DFT results

Formula  Space group  Case  Theory  Zero-frequency refractive index n(0) from HSE06 bands in the IPA  Static birefringence Δn (HSE06, IPA)
rhombohedral ZnAlSbTe  R3m, #160  wavelength: 248  HSE06 with independent particles, at long wavelengths  2.86  0.020